{"formula": "Mn2GaB6", "sg": "R-3m, no. 166", "xc": "DFT-HSE06", "remark": "another spin order may be lower", "net magnetic moment [μB/formula unit]": 8.26}
{"formula": "NaLi4LuSi2O8", "sg": "Pbcm, no. 57", "xc": "DFT-r2SCAN", "magnetic moment [μB/formula unit]": 0.00}